First-principles data

Calculations on amorphous Ni54Ti27Hf19 with DFT (r2SCAN) (remark: a learned potential made the glass; this method failed its lab check) yield a combined electronic and vibrational thermal conductivity at 600 K of 8.16 W/mK.

With DFT (r2SCAN), we obtain for Li2CuP4O12 (P-1, triclinic) a magnetization M of 0.05 μ_B/atom.

With r2SCAN+rVV10, we obtain for ordered Mg0.5Zn0.5Se (R3m, rhombohedral) an rms displacement of Mg along c at 298 K of 0.119 Å, an rms displacement of Mg perpendicular to c at 298 K of 0.122 Å, an rms displacement of Zn along c at 298 K of 0.120 Å, an rms displacement of Zn perpendicular to c at 298 K of 0.121 Å, an rms displacement of Se along c at 298 K of 0.107 Å and an rms displacement of Se perpendicular to c at 298 K of 0.109 Å.

With DFT (r2SCAN), we obtain for the (010) surface plane of BaBeGeO4 (P2_1/c, monoclinic) a VBM depth below vacuum of 5.16 eV.